| compound | space group | method | remark | magnetic moment [μB per formula unit] |
|---|---|---|---|---|
| bismuth sesquioxide (Bi2O3) | Fd-3m, No. 227 | r2SCAN | - | 0.00 |
| YMnFeGe2 | I-4m2 | PBEsol | other calculations of this phase find no net moment | 2.97 |
| BeMgP4Sn2 | I-4, No. 82 | r2SCAN+rVV10 | - | 0.00 |
| BiCaNa | P-62m, No. 189 | r2SCAN+rVV10 | - | 0.00 |